First-principles data

zinc niobium fluoride ZnNbF6 (No. 148); r2SCAN+rVV10; unit-cell volume (hexagonal axes, 24 atoms): 306.1 Å³; volume per atom: 12.75 Å³
chalcopyrite MgSiAs2 (No. 122); r2SCAN; unit-cell volume (Z = 4): 373.9 Å³
Mg2Hg2SeTe3 (No. 25); SevenNet-0 (machine-learned potential); unit-cell volume (8 atoms): 271.3 Å³; volume per atom: 33.91 Å³
cadmium zinc telluride Cd4ZnTe5 (No. 160); MACE-MPA-0+D3(BJ) (machine-learned potential); unit-cell volume (hexagonal axes, 30 atoms): 1013 Å³; volume per atom: 33.76 Å³
NbNiSi (P4/nmm); TM; unit-cell volume (Z = 2): 80.27 Å³
K2CdZnF6 (Fm-3m); PET-MAD-S 1.6 (machine-learned potential); unit-cell volume: 595.4 Å³; number of formula units Z: 4
uranium molybdenum oxide UMo2O6 (No. 12); PBEsol; unit-cell volume: 227.9 Å³; number of atoms in the cell: 18
rhombohedral YOF (R-3m); r2SCAN; unit-cell volume (hexagonal axes): 236.2 Å³; number of formula units Z: 6
Ag3ZrSe4 (Pmm2); PET-OMat-S (machine-learned potential); unit-cell volume (Z = 1): 224.0 Å³
intermetallic Pt2CuIn (No. 123); PBEsol; unit-cell volume: 60.72 Å³; number of atoms in the cell: 4; volume per atom: 15.18 Å³
yttrium palladium telluride Y2PdTe6 (No. 12); r2SCAN+rVV10; unit-cell volume (Z = 2): 581.0 Å³
intermetallic ZrAu4 (No. 139); HSEsol (remark: doubtful: a reported test of magnetic order or of stability may not show what is said of it); unit-cell volume: 178.3 Å³; number of atoms in the cell: 10
intermetallic Hf7Rh6 (No. 166); PBEsol; unit-cell volume (hexagonal axes): 669.7 Å³; number of formula units Z: 3; volume per atom: 17.17 Å³
Sr2Si3O8 (No. 14); r2SCAN; unit-cell volume (52 atoms): 735.3 Å³
manganese lanthanum yttrium oxide MnLaYO4 (No. 107); SevenNet-0 (machine-learned potential) (remark: doubtful: it relaxed to a cell whose proportions differ from the given one's by over 8%); unit-cell volume: 195.5 Å³; number of formula units Z: 2
C6H4N2O4 (No. 14); r2SCAN+D3(BJ); unit-cell volume (32 atoms): 318.9 Å³; volume per atom: 9.967 Å³
In3NPAs (No. 8); r2SCAN; unit-cell volume (Z = 2): 271.6 Å³
indium nitride In3N2 (No. 156); r2SCAN+rVV10; unit-cell volume: 354.8 Å³; number of formula units Z: 4; volume per atom: 17.74 Å³
magnesium cadmium zinc oxide Mg2Cd3ZnO6 (No. 10); r2SCAN; unit-cell volume (Z = 1): 142.8 Å³; volume per atom: 11.90 Å³
BiSbTe3 (P21/m); PBE+D3(BJ); unit-cell volume: 324.6 Å³; number of formula units Z: 2
sanbornite (BaSi2O5); HSE06; unit-cell volume: 488.3 Å³; number of atoms in the cell: 32
scandium aluminum oxide ScAl3O6 (No. 146); PBEsol; unit-cell volume (hexagonal axes, Z = 3): 279.1 Å³; volume per atom: 9.304 Å³
CuAlGe2As4 (I-4); HSE06; unit-cell volume (Z = 2): 355.7 Å³; volume per atom: 22.23 Å³
C9H3I2NO2S (C2/c); r2SCAN+D4; unit-cell volume: 2173 Å³; number of atoms in the cell: 144
Nb4Ge3 (I4/mcm); r2SCAN; unit-cell volume: 510.2 Å³; number of atoms in the cell: 28; volume per atom: 18.22 Å³
titanium oxide TiO2 (No. 62); MACE-MPA-0 (machine-learned potential) (remark: doubtful); unit-cell volume (Z = 4): 207.3 Å³
Ca2GeO4 (No. 40); vdW-DF-cx; unit-cell volume (Z = 4): 372.7 Å³
hafnium zinc germanide HfZn2Ge (No. 123); PBEsol; unit-cell volume: 63.22 Å³; number of atoms in the cell: 4
PbZrSeS2 (No. 6); rev-vdW-DF2; unit-cell volume: 256.7 Å³; number of atoms in the cell: 10
ZnAsP (No. 156); TM; unit-cell volume: 50.14 Å³; number of atoms in the cell: 3; volume per atom: 16.71 Å³
La2CoAg (P21/m); PET-OMat-S (machine-learned potential) (remark: doubtful: it relaxed to a cell whose proportions differ from the given one's by over 8%); unit-cell volume: 206.3 Å³; number of formula units Z: 2
lithium lutetium manganese oxide LiLuMn3O8 (No. 156); PBE+U; unit-cell volume (Z = 1): 140.5 Å³